Compound	Symmetry	Functional	Result
trigonal NiBr₂	P3̄m1	rev-vdW-DF2	cell volume 69.55 Å³; number of atoms in the cell 3
In2SeS	P-6m2	PET-OMAD-S+D3(BJ) (machine-learned potential)	cell volume 208.6 Å³; number of atoms in the cell 8
trigonal PdAu₃Ga₆	P3m1	PBEsol	cell volume 182.4 Å³; number of formula units Z 1
In2STe2	I41md	r2SCAN	cell volume 822.9 Å³; number of formula units Z 4
tetragonal Sr₂Pt₃LiAs₄	P4̄m2	PBEsol	cell volume (Z = 1) 196.1 Å³; volume per atom 19.61 Å³
cubic LiPd₆Al	Fm3̄m	r2SCAN	cell volume 461.1 Å³; number of formula units Z 4
CuNiSn4	P4/mmm	PBEsol	cell volume 124.6 Å³; number of formula units Z 1
orthorhombic Nb₃W₅	Cmmm	PBEsol	cell volume 260.2 Å³; number of atoms in the cell 16; volume per atom 16.26 Å³
orthorhombic Pt₃Mg₃Ga₂	Pmm2	PBE	cell volume 131.1 Å³; number of atoms in the cell 8
monoclinic Hf₂ZrNi₃PdAs₄	Pm	r2SCAN	cell volume 180.5 Å³; number of atoms in the cell 11; volume per atom 16.41 Å³
hexagonal MgAg₂Zn₃	P6/mmm	PBEsol	cell volume (6 atoms) 100.5 Å³
tetragonal LiCuF₂	P4/mmm	PET-MAD-S 1.6 (machine-learned potential)	cell volume (4 atoms) 41.27 Å³; volume per atom 10.32 Å³
tetragonal MgTi₂Pd₃	P4/mmm	r2SCAN	cell volume (6 atoms) 93.12 Å³; volume per atom 15.52 Å³
θ-CuGa₂	-	LDA	cell volume 44.03 Å³; number of formula units Z 1
rhombohedral Ti₃Ru₄Cu	R3̄m	PET-MAD-S 1.6 (machine-learned potential)	cell volume (hexagonal axes, 24 atoms) 336.0 Å³
monoclinic CsPb₂FeO₆	Pm	r2SCAN+U	cell volume (20 atoms) 397.0 Å³